Formula & Symmetry & Functional & Volume of the conventional unit cell (16 atoms) [Å³] \\
\hline
Tl3NbTe4 & I-43m & r2SCANh & 588.0 \\